According to SevenNet-l3i5 (machine-learned potential), Ge5SSeTe3 (Cm, No. 8) has a volume of the conventional unit cell of 523.0 Å³ and a number of formula units Z of 2.

At the DFT (PBEsol) level, BeHg2Zn2Se5 (R3m, No. 160) shows a cell volume (hexagonal axes, Z = 3) of 710.0 Å³ and a volume per atom of 23.67 Å³.

According to DFT (r2SCAN), NaMg4PAs2 (P4/mmm, No. 123) has a unit cell volume of 188.0 Å³ and a number of formula units Z of 1.

At the PET-OMAD-S (machine-learned potential) level, L12 LaTl3 shows a cell volume V (4 atoms) of 111.0 Å³.

According to DFT (PBEsol), LiAg2InCl6 (R3, No. 146) has a unit cell volume (hexagonal axes, 30 atoms) of 657.3 Å³ and a volume per atom of 21.91 Å³.

At the HSEsol level, α-Ta2C (P-3m1) shows a volume of the unit cell (3 atoms) of 40.58 Å³.

According to DFT-LDA, Ge7Sn (P3m1) has a volume of the unit cell of 188.8 Å³ and a number of formula units Z of 1.

According to SevenNet-0 (machine-learned potential), La5ScIn2N2 (I4/mmm, No. 139) has a unit cell volume of 512.3 Å³ and a number of formula units Z of 2.

At the DFT (PBEsol) level, InHf2Ti (P4/mmm, No. 123) shows a unit-cell volume (Z = 1) of 80.76 Å³.

At the SevenNet-0 (machine-learned potential) level, L12 TiZn3 (Pm-3m) shows a volume of the conventional unit cell of 60.58 Å³, a number of formula units Z of 1 and a volume per atom of 15.15 Å³.

At the r²SCAN+D4 level, LiOH·4H2O (P1, No. 1) shows a conventional cell volume (Z = 1) of 101.0 Å³.

According to PET-OMATPES (a learned potential that was trained on r²SCAN), at its own relaxed structure and not DFT's, Ru3Sn7 (Im-3m, No. 229) has a cell volume V (40 atoms) of 833.2 Å³.

According to DFT (r2SCAN), CaGe (Cmcm, No. 63) has a unit cell volume (8 atoms) of 197.0 Å³.

According to DFT (PBE), Li2TlSb (Fm-3m, No. 225) has a cell volume V (16 atoms) of 353.6 Å³ and a volume per atom of 22.10 Å³.

At the DFT (PBEsol) level, SrLi (Pm-3m) shows a cell volume of 73.80 Å³ and a number of atoms in the cell of 2.

According to DFT (PBEsol), OsO2 (P42/mnm) has a volume of the conventional unit cell (6 atoms) of 63.30 Å³.

At the PET-OMat-S (machine-learned potential) level, MgZn4S3Se2 (R3m) shows a volume of the conventional unit cell (hexagonal axes) of 664.2 Å³ and a number of atoms in the cell of 30.

At the DFT-LDA level, PbSi3 (C2/m, No. 12) shows a cell volume V of 369.9 Å³ and a number of formula units Z of 4.

At the MACE-MPA-0 (machine-learned potential) level, CoPdNi (I4mm, No. 107) shows a unit-cell volume of 75.48 Å³ and a number of formula units Z of 2.

According to DFT (r2SCAN), Cs2C(CN) (I4/mmm, No. 139) has a cell volume of 615.8 Å³ and a number of formula units Z of 4.

According to DFT (PBE), InGa2Al3P6 (P31m) has a unit-cell volume of 260.1 Å³ and a number of atoms in the cell of 12.

According to DFT (PBEsol), CuAg2TeS3Cl (Cm, No. 8) has a unit-cell volume of 356.7 Å³ and a number of formula units Z of 2.

According to r²SCAN+rVV10, α-PbO2-type TiO2 has a volume of the unit cell of 121.8 Å³ and a number of atoms in the cell of 12.

At the PET-OMat-S (machine-learned potential) level, MgCo2AsP (Cm, No. 8) shows a unit-cell volume (Z = 6) of 426.0 Å³.